{"compound": "BaPd₂Zn₃", "space_group": "#191", "method": "r2SCAN+rVV10", "formation energy [eV per atom]": -0.47}
{"compound": "La2Pt7", "space_group": "R-3m", "method": "DFT-r2SCAN", "formation energy [eV per atom]": -0.96}
{"compound": "Na3Al(BO3)2", "space_group": "P-3m1", "method": "DFT-r2SCAN", "formation energy [eV per atom]": -2.51}
{"compound": "FrHS₃", "space_group": "#4", "method": "r2SCAN+rVV10", "formation energy [eV per atom]": -0.54}
{"compound": "ordered Cs₀.₇₅K₀.₂₅AgO", "space_group": "#1", "method": "optB86b-vdW", "remark": "doubtful: it includes the strain energy of another functional's geometry", "formation energy [eV per atom]": -0.86}
{"compound": "Ag3PSe4", "space_group": "Pmn21", "method": "DFT-PBEsol", "formation energy [eV per atom]": -0.07}
{"compound": "ZnAl₂Si₂", "space_group": "#25", "method": "DFT-r2SCAN", "formation energy [eV per atom]": 0.03}
{"compound": "GeNbSe", "space_group": "P4/nmm", "method": "DFT-r2SCAN", "formation energy [eV per atom]": -0.57}
{"compound": "PmTm₃S₆", "space_group": "#11", "method": "DFT-r2SCAN", "formation energy [eV per atom]": -2.42}
{"compound": "K₆CaI₈", "space_group": "#225", "method": "r2SCAN+rVV10", "formation energy [eV per atom]": -1.72}
{"compound": "TlYTe₄", "space_group": "#125", "method": "r2SCAN+rVV10", "formation energy [eV per atom]": -0.82}
{"compound": "V₅Zn₂", "space_group": "#139", "method": "DFT-r2SCAN", "formation energy [eV per atom]": -0.03}
{"compound": "La8GaSb5", "space_group": "I-4", "method": "r2SCAN+rVV10", "formation energy [eV per atom]": -1.21}
{"compound": "In₂Bi", "space_group": "#225", "method": "SCAN", "formation energy [eV per atom]": 0.06}
{"compound": "CaMn8S16", "space_group": "P-3m1", "method": "r2SCAN+rVV10", "formation energy [eV per atom]": -0.93}
{"compound": "LiPdCrO4", "space_group": "P2/m", "method": "r2SCAN+U", "formation energy [eV per atom]": -1.61}
{"compound": "ordered Cd₀.₂₅Hg₀.₂₅Zn₀.₅Te₀.₇₅Se₀.₂₅", "space_group": "#8", "method": "DFT-HSE06", "formation energy [eV per atom]": -0.55}
{"compound": "Hf2TiSiC4", "space_group": "P3m1", "method": "SCAN+rVV10", "formation energy [eV per atom]": -0.28}
{"compound": "Ti2Rh3", "space_group": "Immm", "method": "vdW-DF", "remark": "doubtful: it includes the strain energy of another functional's geometry", "formation energy [eV per atom]": -0.69}
{"compound": "Ag₂SnSe₂Te", "space_group": "#36", "method": "optB88-vdW", "remark": "doubtful: it includes the strain energy of another functional's geometry", "formation energy [eV per atom]": -0.14}
{"compound": "LaRh₂Sn", "space_group": "#194", "method": "DFT-r2SCAN", "formation energy [eV per atom]": -0.76}
{"compound": "NiIr3Ge4", "space_group": "Pm", "method": "DFT-r2SCAN", "formation energy [eV per atom]": -0.34}
{"compound": "PmTb₄N₅", "space_group": "#87", "method": "DFT-r2SCAN", "formation energy [eV per atom]": -1.88}
{"compound": "AgVI₃", "space_group": "#62", "method": "DFT-r2SCAN", "formation energy [eV per atom]": -0.57}